Task: estimate the DFT-r2SCAN result for YbPb3 [Pm-3m].
Answer: energy above hull (E_hull) 0.0 meV atom⁻¹, cohesive energy per atom 3.03 eV per atom, total density of states (TDOS) at E_F 0.27 per eV per atom, γ_band 2.56 mJ/(mol K²), D_calc 11.45 g/cm³ and ΔH_f (incl. SOC) -0.417 eV per atom
In the lab, it shows a formation enthalpy of -0.3834 eV/atom (AuCu3 type, 298 K, DTA).

Task: estimate the DFT-r2SCAN result for Ca2Zn2In [Immm].
Answer: energy above hull (E_hull) 26 meV atom⁻¹, cohesive energy per atom 2.30 eV per atom, total density of states (TDOS) at E_F 0.44 per eV per atom, γ_band 5.20 mJ/(mol K²) and D_calc 4.48 g/cm³

Task: estimate the DFT-r2SCAN result for intermetallic La₄AgGa₁₂ [No. 229].
Answer: energy above hull (E_hull) 88 meV atom⁻¹, cohesive energy per atom 3.66 eV per atom, total density of states (TDOS) at E_F 0.35 per eV per atom, γ_band 13.9 mJ/(mol K²) and D_calc 6.94 g/cm³

Q: What does DFT-r2SCAN give for Sr2Pt3ZnGa4 [P-4m2]?
A: The energy above hull (E_hull) is 13 meV atom⁻¹, the cohesive energy per atom is 4.16 eV per atom, the total density of states (TDOS) at E_F is 0.46 per eV per atom, the γ_band is 10.8 mJ/(mol K²), the D_calc is 9.23 g/cm³ and the ΔH_f (incl. SOC) is -0.792 eV per atom.

Task: estimate the DFT-r2SCAN result for Y₂Sc₄Ni₃C₃ (yttrium scandium nickel carbide) [No. 15].
Answer: energy above hull (E_hull) 98 meV atom⁻¹, cohesive energy per atom 5.53 eV per atom, total density of states (TDOS) at E_F 0.17 per eV per atom, γ_band 4.8 mJ/(mol K²) and D_calc 4.98 g/cm³

Task: estimate the DFT-r2SCAN result for Ti₃CrGa₂C₂ (titanium chromium gallium carbide) [No. 156].
Answer: energy above hull (E_hull) 65 meV atom⁻¹, cohesive energy per atom 5.47 eV per atom, total density of states (TDOS) at E_F 0.33 per eV per atom, γ_band 6.16 mJ/(mol K²) and D_calc 5.71 g/cm³

Q: What does DFT-r2SCAN give for Ca7In3N2 [Cmmm]?
A: The energy above hull (E_hull) is 19 meV atom⁻¹, the cohesive energy per atom is 3.40 eV per atom, the total density of states (TDOS) at E_F is 0.46 per eV per atom, the γ_band is 13.0 mJ/(mol K²) and the D_calc is 3.68 g/cm³.

Q: What does DFT-r2SCAN give for ordered MgHf₀.₅Ti₀.₅Rh₂ [No. 123]?
A: The energy above hull (E_hull) is 11 meV atom⁻¹, the cohesive energy per atom is 5.39 eV per atom, the total density of states (TDOS) at E_F is 0.18 per eV per atom, the γ_band is 1.68 mJ/(mol K²), the D_calc is 9.40 g/cm³ and the ΔH_f (incl. SOC) is -0.861 eV per atom.

Task: estimate the DFT-r2SCAN result for V₆IrSi (vanadium iridium silicide) [No. 200].
Answer: energy above hull (E_hull) 19 meV atom⁻¹, cohesive energy per atom 5.49 eV per atom, total density of states (TDOS) at E_F 1.04 per eV per atom, γ_band 19.68 mJ/(mol K²), D_calc 8.31 g/cm³ and ΔH_f (incl. SOC) -0.524 eV per atom

Task: estimate the DFT-r2SCAN result for BaAg₂MnS₄ (barium silver manganese sulfide) [No. 23].
Answer: energy above hull (E_hull) 70 meV atom⁻¹, cohesive energy per atom 3.76 eV per atom, total density of states (TDOS) at E_F 0.39 per eV per atom, γ_band 7.28 mJ/(mol K²) and D_calc 4.86 g/cm³

Q: What does DFT-r2SCAN give for intermetallic Ag₄Au₄In₃ [No. 71]?
A: The energy above hull (E_hull) is 69 meV atom⁻¹, the cohesive energy per atom is 3.05 eV per atom, the total density of states (TDOS) at E_F is 0.30 per eV per atom, the γ_band is 7.7 mJ/(mol K²), the D_calc is 12.52 g/cm³ and the ΔH_f (incl. SOC) is -0.105 eV per atom.

Q: What does DFT-r2SCAN give for intermetallic La₂Mg₂Zn₁₅ [No. 166]?
A: The energy above hull (E_hull) is 2 meV atom⁻¹, the cohesive energy per atom is 2.04 eV per atom, the total density of states (TDOS) at E_F is 0.23 per eV per atom, the γ_band is 10.3 mJ/(mol K²) and the D_calc is 6.77 g/cm³.

Task: estimate the DFT-r2SCAN result for intermetallic La₂Cu₃Sn [No. 69].
Answer: energy above hull (E_hull) 88 meV atom⁻¹, cohesive energy per atom 4.16 eV per atom, total density of states (TDOS) at E_F 0.69 per eV per atom, γ_band 9.66 mJ/(mol K²), D_calc 6.98 g/cm³ and ΔH_f (incl. SOC) -0.364 eV per atom

Task: estimate the DFT-r2SCAN result for intermetallic MgPdCu₄ [No. 216].
Answer: energy above hull (E_hull) 67 meV atom⁻¹, cohesive energy per atom 3.74 eV per atom, total density of states (TDOS) at E_F 0.33 per eV per atom, γ_band 4.74 mJ/(mol K²) and D_calc 8.08 g/cm³

Q: What does DFT-r2SCAN give for intermetallic La₂Al₃ [No. 64]?
A: The energy above hull (E_hull) is 40 meV atom⁻¹, the cohesive energy per atom is 4.20 eV per atom, the total density of states (TDOS) at E_F is 0.69 per eV per atom, the γ_band is 8.10 mJ/(mol K²) and the D_calc is 4.64 g/cm³.

Q: What does DFT-r2SCAN give for RhZn2Ga [P21/m]?
A: The energy above hull (E_hull) is 48 meV atom⁻¹, the cohesive energy per atom is 3.18 eV per atom, the total density of states (TDOS) at E_F is 0.36 per eV per atom, the γ_band is 3.44 mJ/(mol K²) and the D_calc is 8.99 g/cm³.

Q: What does DFT-r2SCAN give for intermetallic Sr₃Zn₆Sn₅ [No. 59]?
A: The energy above hull (E_hull) is 54 meV atom⁻¹, the cohesive energy per atom is 2.55 eV per atom, the total density of states (TDOS) at E_F is 0.35 per eV per atom, the γ_band is 11.5 mJ/(mol K²), the D_calc is 6.08 g/cm³ and the ΔH_f (incl. SOC) is -0.375 eV per atom.

Q: What does DFT-r2SCAN give for NdAgAs₂ (neodymium silver arsenide) [No. 62]?
A: The energy above hull (E_hull) is 0.0 meV atom⁻¹, the total density of states (TDOS) at E_F is 0.12 per eV per atom, the γ_band is 1.12 mJ/(mol K²) and the D_calc is 7.61 g/cm³.

Q: What does DFT-r2SCAN give for intermetallic Sr₂Pd₄Al₃ [No. 64]?
A: The energy above hull (E_hull) is 62 meV atom⁻¹, the cohesive energy per atom is 4.16 eV per atom, the total density of states (TDOS) at E_F is 0.42 per eV per atom, the γ_band is 8.91 mJ/(mol K²) and the D_calc is 6.49 g/cm³.

Task: estimate the DFT-r2SCAN result for intermetallic Hf₃IrCu₂Al₃ [No. 189].
Answer: energy above hull (E_hull) 0.0 meV atom⁻¹, cohesive energy per atom 5.62 eV per atom, total density of states (TDOS) at E_F 0.59 per eV per atom, γ_band 12.51 mJ/(mol K²), D_calc 10.5 g/cm³ and ΔH_f (incl. SOC) -0.643 eV per atom

Q: What does DFT-r2SCAN give for Ca₂RuIr₃Ge₄ (calcium ruthenium iridium germanide) [No. 115]?
A: The energy above hull (E_hull) is 52 meV atom⁻¹, the cohesive energy per atom is 5.39 eV per atom, the total density of states (TDOS) at E_F is 0.42 per eV per atom, the γ_band is 9.9 mJ/(mol K²), the D_calc is 9.67 g/cm³ and the ΔH_f (incl. SOC) is -0.639 eV per atom.

Q: What does DFT-r2SCAN give for VCoIr2 [P4/mmm]?
A: The energy above hull (E_hull) is 44 meV atom⁻¹, the cohesive energy per atom is 6.30 eV per atom, the total density of states (TDOS) at E_F is 0.58 per eV per atom, the γ_band is 5.44 mJ/(mol K²), the D_calc is 15.84 g/cm³ and the ΔH_f (incl. SOC) is -0.388 eV per atom.

Task: estimate the DFT-r2SCAN result for Sc₂Pt₄AlGe (scandium platinum aluminum germanide) [No. 38].
Answer: energy above hull (E_hull) 43 meV atom⁻¹, cohesive energy per atom 5.92 eV per atom, total density of states (TDOS) at E_F 0.28 per eV per atom, γ_band 5.28 mJ/(mol K²), D_calc 12.2 g/cm³ and ΔH_f (incl. SOC) -1.108 eV per atom

Task: estimate the r2SCAN+rVV10 result for TaMoTe₄ (tantalum molybdenum telluride) [No. 6].
Answer: energy above hull (E_hull) 22 meV atom⁻¹, cohesive energy per atom 4.40 eV per atom, total density of states (TDOS) at E_F 0.50 per eV per atom, γ_band 7.08 mJ/(mol K²), D_calc 8.34 g/cm³ and ΔH_f (incl. SOC) -0.340 eV per atom

Task: estimate the r2SCAN+U result for Cr₉(PO₄)₈ [No. 2].
Answer: energy above hull (E_hull) 115 meV atom⁻¹, total density of states (TDOS) at E_F 0.25 per eV per atom, γ_band 28.4 mJ/(mol K²) and D_calc 3.43 g/cm³

Task: estimate the DFT-r2SCAN result for Y2Pt3ZnSn4 [P-4m2].
Answer: energy above hull (E_hull) 115 meV atom⁻¹, cohesive energy per atom 4.73 eV per atom, total density of states (TDOS) at E_F 0.38 per eV per atom, γ_band 9.0 mJ/(mol K²), D_calc 10.04 g/cm³ and ΔH_f (incl. SOC) -0.731 eV per atom

Task: estimate the DFT-r2SCAN result for Ta8Au [I4/mmm].
Answer: energy above hull (E_hull) 0.0 meV atom⁻¹, cohesive energy per atom 7.51 eV per atom, total density of states (TDOS) at E_F 0.69 per eV per atom, γ_band 14.58 mJ/(mol K²), D_calc 16.97 g/cm³ and ΔH_f (incl. SOC) -0.075 eV per atom

Q: What does DFT-r2SCAN give for intermetallic Ba₈IrPtAu₂ [No. 10]?
A: The energy above hull (E_hull) is 0.0 meV atom⁻¹, the cohesive energy per atom is 3.54 eV per atom, the total density of states (TDOS) at E_F is 0.46 per eV per atom, the γ_band is 13.1 mJ/(mol K²), the D_calc is 5.71 g/cm³ and the ΔH_f (incl. SOC) is -0.512 eV per atom.

Q: What does DFT-r2SCAN give for intermetallic Y₅Pd₄Al [No. 123]?
A: The energy above hull (E_hull) is 36 meV atom⁻¹, the cohesive energy per atom is 4.86 eV per atom, the total density of states (TDOS) at E_F is 0.54 per eV per atom, the γ_band is 12.7 mJ/(mol K²) and the D_calc is 6.81 g/cm³.

Q: What does DFT-r2SCAN give for SrPd₂Sb₂ (strontium palladium antimonide) [No. 129]?
A: The energy above hull (E_hull) is 0.0 meV atom⁻¹, the cohesive energy per atom is 3.85 eV per atom, the total density of states (TDOS) at E_F is 0.41 per eV per atom, the γ_band is 4.85 mJ/(mol K²), the D_calc is 7.70 g/cm³ and the ΔH_f (incl. SOC) is -0.823 eV per atom.
When it is measured, the Sommerfeld coefficient is 13.1 mJ/(mol K²) (CaBe2Ge2 type, polycrystal, 1.4 K superconducting phase (LSP), specific heat).

Task: estimate the r2SCAN+rVV10 result for Y₃GeTe₂ [No. 71].
Answer: energy above hull (E_hull) 15 meV atom⁻¹, cohesive energy per atom 5.19 eV per atom, total density of states (TDOS) at E_F 0.32 per eV per atom, γ_band 4.56 mJ/(mol K²), D_calc 5.90 g/cm³ and ΔH_f (incl. SOC) -1.506 eV per atom

Task: estimate the r2SCAN+U+rVV10 result for Cs₂AgCu₂Br₆ (cesium silver copper bromide) [No. 12].
Answer: energy above hull (E_hull) 37 meV atom⁻¹, total density of states (TDOS) at E_F 0.21 per eV per atom, γ_band 5.5 mJ/(mol K²) and D_calc 4.80 g/cm³